{"formula": "Pt2FeGa", "sg": "P4/mmm", "xc": "r2SCAN meta-GGA", "density of states at the Fermi energy [per eV per atom]": 0.49}
{"formula": "RhPt2Ge3", "sg": "R-3c", "xc": "r2SCAN meta-GGA", "density of states at the Fermi energy [per eV per atom]": 0.40}
{"formula": "GaZnRh2", "sg": "Pmma", "xc": "r2SCAN meta-GGA", "density of states at the Fermi energy [per eV per atom]": 0.28}
{"formula": "rutile molybdenum dioxide", "sg": "P4_2/mnm", "xc": "r2SCAN+U", "density of states at the Fermi energy [per eV per atom]": 0.096}
{"formula": "Sn2Ni3Hf2", "sg": "R3m", "xc": "r2SCAN meta-GGA", "density of states at the Fermi energy [per eV per atom]": 0.40}
{"formula": "Pd7Sc4Si2", "sg": "Pbam", "xc": "r2SCAN meta-GGA", "density of states at the Fermi energy [per eV per atom]": 0.44}
{"formula": "FeCo5", "sg": "Cmmm", "xc": "r2SCAN meta-GGA", "density of states at the Fermi energy [per eV per atom]": 0.57}
{"formula": "Au9Ti", "sg": "C2/m", "xc": "r2SCAN meta-GGA", "density of states at the Fermi energy [per eV per atom]": 0.42}
{"formula": "ZnNb3C", "sg": "Cmcm", "xc": "r2SCAN meta-GGA", "density of states at the Fermi energy [per eV per atom]": 0.59}
{"formula": "HfNbSi", "sg": "I4/mmm", "xc": "r2SCAN meta-GGA", "density of states at the Fermi energy [per eV per atom]": 0.45}
{"formula": "Pt2BaSb2", "sg": "C2/m", "xc": "r2SCAN meta-GGA", "density of states at the Fermi energy [per eV per atom]": 0.50}
{"formula": "Cr2Gd2C3", "sg": "C2/m", "xc": "r2SCAN meta-GGA", "density of states at the Fermi energy [per eV per atom]": 0.54}
{"formula": "Pt2PdGa", "sg": "Fmmm", "xc": "r2SCAN meta-GGA", "density of states at the Fermi energy [per eV per atom]": 0.57}
{"formula": "Mg5Pt6Zn", "sg": "Cmmm", "xc": "r2SCAN meta-GGA", "density of states at the Fermi energy [per eV per atom]": 0.20}
{"formula": "Cu5Ca", "sg": "P6/mmm", "xc": "r2SCAN meta-GGA", "density of states at the Fermi energy [per eV per atom]": 0.38}
{"formula": "Zn6Cu2Mg", "sg": "Immm", "xc": "r2SCAN meta-GGA", "density of states at the Fermi energy [per eV per atom]": 0.25}